{"compound": "magnesium ruthenium germanide (MgRuGe)", "space_group": "#129", "method": "r2SCAN", "unscreened Drude ħω_p [eV]": 2.91, "unscreened plasma energy (minimum over polarisation directions) [eV]": 1.21, "first (lowest) plasmon energy [eV]": 18.52, "−Re(ε)/Im(ε) at a wavelength of 633 nm": 0.01, "solar absorptivity of the opaque material [%]": 49, "visible transmittance T_vis at a film thickness of 10 nm [%]": 27}
{"compound": "ScMgIn intermetallic", "space_group": "#194", "method": "r2SCAN", "unscreened Drude ħω_p [eV]": 3.57, "unscreened plasma energy (minimum over polarisation directions) [eV]": 3.48, "first (lowest) plasmon energy [eV]": 12.42, "−Re(ε)/Im(ε) at a wavelength of 633 nm": 0.13, "solar absorptivity of the opaque material [%]": 46, "visible transmittance T_vis at a film thickness of 10 nm [%]": 36}
{"compound": "Ta8WMo2 intermetallic", "space_group": "#12", "method": "r2SCAN", "unscreened Drude ħω_p [eV]": 5.57, "unscreened plasma energy (minimum over polarisation directions) [eV]": 5.35, "first (lowest) plasmon energy [eV]": 23.10, "−Re(ε)/Im(ε) at a wavelength of 633 nm": 0.00, "solar absorptivity of the opaque material [%]": 35, "visible transmittance T_vis at a film thickness of 10 nm [%]": 23}
{"compound": "barium zinc aluminum germanide (BaZnAlGe2)", "space_group": "#119", "method": "r2SCAN", "unscreened Drude ħω_p [eV]": 4.04, "unscreened plasma energy (minimum over polarisation directions) [eV]": 3.86, "first (lowest) plasmon energy [eV]": 12.55, "solar absorptivity of the opaque material [%]": 51, "visible transmittance T_vis at a film thickness of 10 nm [%]": 30, "hyperbolic window width [eV]": 0.00}
{"compound": "Ba2Pd3Ag intermetallic", "space_group": "#166", "method": "r2SCAN", "unscreened Drude ħω_p [eV]": 3.43, "unscreened plasma energy (minimum over polarisation directions) [eV]": 3.29, "first (lowest) plasmon energy [eV]": 7.85, "solar absorptivity of the opaque material [%]": 50, "visible transmittance T_vis at a film thickness of 10 nm [%]": 31, "hyperbolic window width [eV]": 0.00}
{"compound": "Y2Pd5Ag intermetallic", "space_group": "#139", "method": "r2SCAN", "unscreened Drude ħω_p [eV]": 4.22, "unscreened plasma energy (minimum over polarisation directions) [eV]": 4.14, "first (lowest) plasmon energy [eV]": 0.85, "width of the transparency window above the plasmon [eV]": 0.00, "solar absorptivity of the opaque material [%]": 48, "visible transmittance T_vis at a film thickness of 10 nm [%]": 15}
{"compound": "Y5As4Te", "space_group": "#71", "method": "r²SCAN+rVV10", "unscreened Drude ħω_p [eV]": 3.24, "unscreened plasma energy (minimum over polarisation directions) [eV]": 2.74, "first (lowest) plasmon energy [eV]": 1.05, "width of the transparency window above the plasmon [eV]": 0.45, "solar absorptivity of the opaque material [%]": 64, "visible transmittance T_vis at a film thickness of 10 nm [%]": 43}
{"compound": "Ba2AgIn2 intermetallic", "space_group": "#12", "method": "r2SCAN", "unscreened Drude ħω_p [eV]": 2.12, "unscreened plasma energy (minimum over polarisation directions) [eV]": 1.94, "first (lowest) plasmon energy [eV]": 9.16, "−Re(ε)/Im(ε) at a wavelength of 633 nm": 0.13, "solar absorptivity of the opaque material [%]": 46, "visible transmittance T_vis at a film thickness of 10 nm [%]": 37}